Computed values

crystal; space group; case; functional; drift mobility at 300 K [cm²/(V s)]; weighted mobility at 300 K [cm²/(V s)]; diffusion coefficient at 300 K [cm²/s]; momentum relaxation time at 300 K [fs]; acoustic branches share of resistance to nearest 5 percent; conductivity mass at 300 K [m_e]
chalcopyrite ZnSiP₂; I4̄2d; electron transport; PBEsol on HSE06 bands; 700; 200; 18; 140; 15; 0.36